Simulation summary

Compound; Symmetry; Case; observed; Method; Remark; Result
SrIr₂As₂; No. 139; wavelength: 633, thickness: 10; -; r²SCAN; -; "least plasma energy over polarisations 4.14 eV; ratio of the second-greatest to the greatest of the three principal plasma energies 0.86; reflectance at 633 nm 45 %; plasmonic quality −ε1/ε2 at 633 nm 0.00; lightness L* 69; redness a* 5"
Pb₂ZnTeO₆; No. 225; -; -; r2SCAN, of the electrons alone, at long wavelengths; -; "refractive index 2.350; birefringence 0.000"
brannerite-type MnV2O6; C2/m; double counting: following, kelvin: 600; -; PBEsol+DMFT at 600 K; -; magnetic ions' share of the states at the poorer edge of the gap by DMFT, taken as 0 if there is no gap or a wide band sets it 1 %
TmTa₃S₆; No. 155; -; -; r²SCAN; 4f moments left out; net moment 0.00 μB per atom
CuAlSi₂As₄; No. 7; -; -; r²SCAN; -; "hole mass in the heaviest direction 0.84 mₑ; holes' distance to the next band at their edge 0.30 eV; electrons' least distance to the next band, among the states near their edge 0.39 eV; holes' least distance to the next band, among the states near their edge 0.22 eV; mean mass of the heavier carrier 0.32 mₑ"
NiMnO(AsO₄); No. 15; -; -; r2SCAN+U; -; volume 11.8 Å³ per atom
K₂MoSe₄; No. 11; -; -; an optimally tuned hybrid with spin-orbit coupling; -; calculated band gap 2.00 eV
Y₂Al₃BN₆; No. 156; -; -; HSE; -; calculated band gap 2.21 eV
Mg3CuAu2Al3; P-62m; -; -; r²SCAN; -; "density 6.67 g/cm³; cohesive energy 3.35 eV/atom; states at Fermi level 0.32 per eV per atom"
Mn₂Be₁₇; No. 12; -; -; r²SCAN; -; "largest atomic moment 3.07 μB; magnetisation 0.38 T; size of the spin polarisation at Fermi level 19 %; lead of parallel spins over the best other order 55 meV per magnetic atom"
TiCCl₄F₄; No. 2; -; -; r2SCAN+rVV10; -; calculated band gap 3.51 eV
strontium hafnate; No. 127; -; -; r²SCAN; -; volume 13.6 Å³ per atom
LaNi₂Sb₂; No. 129; -; -; r²SCAN; -; net moment 0.00 μB per atom
Cs₂Na₃TlO₄; No. 72; -; -; r²SCAN; -; "density 5.00 g/cm³; energy above competing phases 43 meV/atom; cohesive energy 3.07 eV/atom"
Cs₂TlAlF₆; No. 225; -; -; r²SCAN; -; static permittivity 10.1
Au; Fm-3m; -; shear modulus = 28.5 GPa (polycrystal, hard drawn), Young's modulus = 79 GPa (fcc, 293 K, annealed), C11 = 186 GPa (single crystal, 298 K, adiabatic), C12 = 157 GPa (fcc); GGA-PBEsol; -; "density of states within about 0.2 eV of the Fermi level 0.284 states/eV per atom; mean Fermi velocity 13.36 10⁵ m/s; shear modulus (Hill average) 23.87 GPa; Young's modulus (Hill average) 68.51 GPa; elastic constant C11 192.8 GPa; elastic constant C12 166.1 GPa"
InAl₂P₂As; No. 119; -; -; GGA-PBEsol; -; "elastic constant C13 57.68 GPa; elastic constant C33 108.2 GPa; elastic constant C44 50.51 GPa; Poisson's ratio (Hill average) 0.280; Vickers hardness (empirical estimate) 5.846 GPa; longitudinal speed of sound in a polycrystal 5.845 km/s"
rutile-type zirconia; -; -; -; GGA-PBE; -; net moment 0.00 μB per atom
Sr₉Ca₉Ni₂; No. 160; -; -; r²SCAN; -; energy of formation 0.01 eV per atom
potassium hexafluorosilicate; No. 164; -; K2SiF6 (hieratite, cubic, Fm-3m): density = 2.67 g/cm³ (specific gravity of mineral); GGA-PBEsol; -; density 3.00 g/cm³
TiNbC2; P4/mmm; -; -; r²SCAN; -; "density 6.37 g/cm³; cohesive energy 7.43 eV/atom; states at Fermi level 0.30 per eV per atom"
Mn₄OS₃; No. 160; -; -; GGA-PBE; -; net moment 1.25 μB per atom
ScOF; Fddd; -; -; r²SCAN; -; "density 3.60 g/cm³; energy above competing phases 79 meV/atom; cohesive energy 6.58 eV/atom"
Hf₈Rh₅B₆; No. 221; -; -; r²SCAN; -; "density 11.90 g/cm³; energy above competing phases 774 meV/atom; cohesive energy 6.30 eV/atom; states at Fermi level 0.92 per eV per atom"
Na₂FeRuO₄; No. 10; double counting: following, kelvin: 600; -; PBEsol+DMFT at 600 K; -; magnetic ions' share of the states at the poorer edge of that gap 0.0 %
K8OF3; R-3m; -; -; r2SCAN+rVV10; -; net moment 0.00 μB per atom
copper(III) oxide; No. 167; -; -; r²SCAN; -; net moment 0.00 μB per atom
KBaP; Pnma; -; -; r2SCAN+rVV10; -; "density 3.53 g/cm³; cohesive energy 3.10 eV/atom"
potassium; No. 229; -; -; GGA-PBE; -; "density of states within about 0.2 eV of the Fermi level 0.726 states/eV per atom; mean Fermi velocity 8.467 10⁵ m/s"
vacancy-ordered double perovskite rubidium hexabromostannate; No. 225; -; -; r2SCAN+rVV10; -; "energy to give off solid Br 0.97 eV per atom; mass that the first step gives off as Br 20.8 %"
Al₂Ga₂MgZnO₈; No. 44; -; -; GGA-PBE; -; calculated band gap 3.66 eV
ZrBeB; No. 187; -; -; GGA-PBEsol; -; "density 5.35 g/cm³; states at Fermi level 0.37 per eV per atom"